First-principles data

Within r²SCAN, Hf4FeP in P4/mcc, no. 124 is found to have a plasma frequency of 2.83 eV, a rms Fermi velocity of 2.83 ×10⁵ m/s, a resistivity times mean free path of 20.3 ×10⁻¹⁶ Ω m², a lowest plasma frequency of 2.15 eV, a highest plasma frequency of 3.85 eV and a resistivity times mean free path along best axis of 13.0 ×10⁻¹⁶ Ω m².
Y6VBi2 in P-62m, no. 189 was studied in r2SCAN+rVV10, where its plasma frequency equals 1.64 eV, its rms Fermi velocity equals 2.33 ×10⁵ m/s, its resistivity times mean free path equals 45.9 ×10⁻¹⁶ Ω m², its lowest plasma frequency equals 1.16 eV, its highest plasma frequency equals 2.32 eV and its resistivity times mean free path along best axis equals 24.5 ×10⁻¹⁶ Ω m².